formula	symmetry	case	theory	remark	result
La4Mg3Ge	P4/mmm	-	r2SCAN meta-GGA	-	shear modulus 21.0 GPa; Young's modulus 53.4 GPa; Poisson ratio 0.27; density 4.83 g/cm³; hydrostatic bulk modulus 38.4 GPa; universal anisotropy index 0.77
Ti2GeO6	Pbcn	(010) surface	r2SCAN meta-GGA	-	surface energy 1.1 J/m²
cubic yttria	-	F-H pair (F_O–H_i)	r2SCAN meta-GGA	-	metastable transition level above valence band (+2/+1) 3.85 eV; metastable transition level above valence band (+1/0) 0.82 eV
amorphous Hf0.74Si0.26OxNy (N/(N+O) = 0.11)	-	-	r²SCAN+rVV10	a learned potential made the glass; this method failed its lab check; its conductivities tend to be low	Allen-Feldman thermal conductivity (600 K) 0.817 W/(m K)
Mg2GeO4	P-3m1	-	SCAN	-	hole mass (harmonic mean over directions) 6.322 m_e
Ca3Ag2Zn7	R-3m	-	r2SCAN meta-GGA	-	calculated band gap 0.0 eV
TiNb4Ir5	P4/mmm	-	r2SCAN meta-GGA	-	field gradient Vzz (Ti) 0.56 ×10²¹ V/m²; field gradient's asymmetry (Ti) 0.00; quadrupole coupling size (Ti) 3.32 MHz; highest NQR line (Ti) 0.711 MHz
Ag8In7WTe8Se8	C2	(110) face	r²SCAN+rVV10	-	surface energy 0.4 J/m²
Dy4Zr3O12	P-1	-	r2SCAN meta-GGA	-	electron mass (at 12° from [011]) 1.2 m_e; electron mass (at 17° from [01−1]) 1.4 m_e; electron mass (at 16° from a) 6.2 m_e
RbCuMnTe2	I-4m2	+1.2% uniaxial strain along [001]	HSE12s	-	largest spin moment on one atom 4.541 μB
Dy3Cu4Ge4	Immm	-	r2SCAN meta-GGA	-	resistivity times mean free path along worst axis 47.2 ×10⁻¹⁶ Ω m²
Sc2ZrZn5	I4/mmm	-	r2SCAN meta-GGA	-	states at the Fermi level per eV per atom of its element (Sc 3d) 1.23; states at the Fermi level per eV per atom of its element (Zr 4d) 0.72; states at the Fermi level per eV per atom of its element (Zn 3d) 0.013
Sr2Zn7In	P-4m2	-	r2SCAN meta-GGA	-	quadrupole coupling size (In) 123 MHz; highest NQR line (In) 20.5 MHz
CrIrCl6	C2	-	r²SCAN+U+rVV10	-	net magnetic moment 0.4 μB per atom
amorphous Co35Fe30P23Si12	-	-	r2SCAN meta-GGA	a learned potential made the glass	harmonic heat capacity (500 K) 0.497 J/(g K); harmonic heat capacity (600 K) 0.504 J/(g K)
YAlGe	P21/m	-	r2SCAN meta-GGA	-	lattice constant a 4.030 Å; lattice constant b 5.763 Å; lattice constant c 5.609 Å; density 5.148 g/cm³; mean distance to the nearest neighbour 2.787 Å; mean distance from Y to its 9 nearest neighbours 3.080 Å
ε-GaSe(0001)/SnSb2Te4(0001)	-	-	r²SCAN+rVV10 with HSE06 band edges	-	valence offset (film less substrate) -0.68 eV; conduction offset (film less substrate) 0.89 eV
MoRu5	P-62m	-	LAK	-	density of states within about 0.2 eV of the Fermi level 0.803 states/eV per atom
NaH	Fm-3m	(100) surface, ending in NaH over NaH, from the bulk band edges	r2SCAN meta-GGA	-	surface ionization energy 4.6 eV
Li3GdP2	P-3m1	-	r2SCAN meta-GGA	-	net magnetic moment 0.0 μB per atom
Na2HgSe2	I4/mmm	-	r²SCAN+rVV10	-	distance to the next valence band 0.00 eV
Mn2CrSbS6	C2/c	-	r²SCAN+rVV10	-	density 3.85 g/cm³; energy above competing phases 44 meV/atom; cohesive energy 3.97 eV/atom; states at Fermi level 0.10 per eV per atom
FrK2Sc(PO4)2	P-3m1	-	r2SCAN meta-GGA	-	mean Bader charge (Fr) 0.90 e; mean Bader charge (K) 0.87 e; mean Bader charge (Sc) 2.21 e; mean Bader charge (P) 3.86 e; mean Bader charge (O) -1.57 e
Th2CBr3	C2/m	-	r²SCAN+rVV10	-	volume 28 Å³ per atom